We ran PBEsol on HSE06 bands + spin-orbit coupling on PbTiO3 (space group P4mm) and found that its hole mobility at 300 K (mean over directions) is 82.47 cm²/(V s), its hole mobility at 300 K (in the basal plane) is 103.1 cm²/(V s), its hole mobility at 300 K (along c) is 41.28 cm²/(V s), its hole mobility at 300 K (in the strained plane, on average) is 103.1 cm²/(V s) and its hole mobility at 300 K (normal to the strained plane) is 41.28 cm²/(V s).